r2SCAN+U+rVV10 predicts that tetragonal Ag5MnCl8 [I-4] has an electrons per atom (filled shells, Ag 4d) of 9.8, a band centre from the Fermi level (filled shells, Ag 4d) of -2.36 eV, an electrons per atom (filled shells, Mn 3d) of 5.2, a band centre from the Fermi level (filled shells, Mn 3d) of -3.79 eV, an electrons per atom (filled shells, Cl 3p) of 5.6 and a band centre from the Fermi level (filled shells, Cl 3p) of -3.16 eV.